With vdW-DF2, we obtain for KSrBi in P4/nmm a unit-cell volume (6 atoms) of 288.4 Å³.